First-principles data

Calculations on Co2Ag5F12 [C2/m] with r2SCAN+U shifted to the HSE06 gap yield a refractive index at long wavelengths of 2.08, an electronic permittivity of 4.31, a refractive index at 589 nm of 2.47, a birefringence at long wavelengths of 0.640, a birefringence at 589 nm of 0.563 and an onset of direct absorption at 1 per μm of 1.60 eV. With r2SCAN shifted to the HSE06 gap, we obtain for PuCe3Ca4N8 [R-3m] a refractive index at long wavelengths of 2.77, an electronic permittivity of 7.70, a refractive index at 589 nm of 3.23, a birefringence at long wavelengths of 0.356, a birefringence at 589 nm of 0.582 and an onset of direct absorption at 1 per μm of 1.84 eV. Calculations on RuPS [P21] with r2SCAN shifted to the HSE06 gap yield a refractive index at long wavelengths of 3.70, an electronic permittivity of 13.7, a refractive index at 589 nm of 4.47, a birefringence at long wavelengths of 0.096, a birefringence at 589 nm of 0.483 and an onset of direct absorption at 1 per μm of 2.17 eV. With r2SCAN+U+rVV10 shifted to the HSE06 gap, we obtain for Sn2TiTlCl8 [P-1] a refractive index at long wavelengths of 2.07, an electronic permittivity of 4.30, a refractive index at 589 nm of 2.15, a birefringence at long wavelengths of 0.114, a birefringence at 589 nm of 0.137 and an onset of direct absorption at 1 per μm of 3.44 eV. With r2SCAN shifted to the HSE06 gap, we obtain for Pu2NaF7 [R-3m] a refractive index at long wavelengths of 1.53, an electronic permittivity of 2.34, a refractive index at 589 nm of 1.54, a birefringence at long wavelengths of 0.041, a birefringence at 589 nm of 0.043 and a Abbe number of 68. With r2SCAN+rVV10 shifted to the HSE06 gap, we obtain for PdHg2KBr8 [P-1] a refractive index at long wavelengths of 2.39, an electronic permittivity of 5.71, a refractive index at 589 nm of 2.75, a birefringence at long wavelengths of 0.110, a birefringence at 589 nm of 0.604 and an onset of direct absorption at 1 per μm of 1.59 eV. Calculations on Mg2BaAs2 [Fddd] with r2SCAN+rVV10 shifted to the HSE06 gap yield a refractive index at long wavelengths of 2.83, an electronic permittivity of 8.04, a refractive index at 589 nm of 3.35, a birefringence at long wavelengths of 0.150, a birefringence at 589 nm of 0.362 and an onset of direct absorption at 1 per μm of 1.67 eV. With r2SCAN+rVV10 shifted to the HSE06 gap, we obtain for UBi3K3S8 [R-3m] a refractive index at long wavelengths of 2.42, an electronic permittivity of 5.85, a refractive index at 589 nm of 2.56, a birefringence at long wavelengths of 0.239, a birefringence at 589 nm of 0.297 and an onset of direct absorption at 1 per μm of 2.95 eV. Calculations on PbSrSiS4 [P21/m] with r2SCAN shifted to the HSE06 gap+SOC yield a refractive index at long wavelengths of 2.48, an electronic permittivity of 6.15, a refractive index at 589 nm of 2.65, a birefringence at long wavelengths of 0.083, a birefringence at 589 nm of 0.095 and a Abbe number of 11. Calculations on Na4P2S6 [C2/m] with r2SCAN shifted to the HSE06 gap yield a refractive index at long wavelengths of 2.02, an electronic permittivity of 4.08, a refractive index at 589 nm of 2.09, a birefringence at long wavelengths of 0.143, a birefringence at 589 nm of 0.155 and a Abbe number of 21. Calculations on CrMnCl6 [C2] with r2SCAN+U+rVV10 shifted to the HSE06 gap yield a refractive index at long wavelengths of 2.11, an electronic permittivity of 4.46, a refractive index at 589 nm of 2.47, a birefringence at long wavelengths of 0.193, a birefringence at 589 nm of 0.440 and an onset of direct absorption at 1 per μm of 1.64 eV. Calculations on ordered Rb1.5K0.5AuH3 [P-3m1] with r2SCAN shifted to the HSE06 gap yield a refractive index at long wavelengths of 1.83, an electronic permittivity of 3.36, a refractive index at 589 nm of 1.92, a birefringence at long wavelengths of 0.117, a birefringence at 589 nm of 0.145 and a Abbe number of 11. With r2SCAN shifted to the HSE06 gap, we obtain for NbCoTlSe3 [P21/m] a refractive index at long wavelengths of 3.64, an electronic permittivity of 13.2, a refractive index at 589 nm of 3.83, a birefringence at long wavelengths of 0.560, a birefringence at 589 nm of 0.859 and an onset of direct absorption at 1 per μm of 0.93 eV. Calculations on Fr2SCl6 [Fm-3m] with r2SCAN+rVV10 shifted to the HSE06 gap yield a refractive index at long wavelengths of 2.10, an electronic permittivity of 4.40, a refractive index at 589 nm of 2.25, a Abbe number of 8.3, an onset of direct absorption at 1 per μm of 3.21 eV and a calculated onset above band gap of 0.18 eV. Calculations on (H3O)C2O2Cl2F·5H2O [P-1] with r2SCAN+rVV10 shifted to the HSE06 gap yield a refractive index at long wavelengths of 1.52, an electronic permittivity of 2.30, a refractive index at 589 nm of 1.53, a birefringence at long wavelengths of 0.071, a birefringence at 589 nm of 0.076 and a Abbe number of 63. Calculations on C14H18N4O4 [P21/c] with r2SCAN+rVV10 shifted to the HSE06 gap yield a refractive index at long wavelengths of 1.73, an electronic permittivity of 3.01, a refractive index at 589 nm of 1.77, a birefringence at long wavelengths of 0.303, a birefringence at 589 nm of 0.334 and a Abbe number of 30.